First-principles data

Hf2IrTa (P4/mmm), on the lattice of Hf2TaNi; PBEsol; frequency of the lowest Γ-point optical mode (negative values denote imaginary frequencies) 108.4 cm-1